## CuLuO$_{2}$ (space group R$\bar{3}$m)
r2SCAN results
m$_{e}$* (∥ ab): 0.92 m_e
effective electron mass in the c direction: 0.49 m_e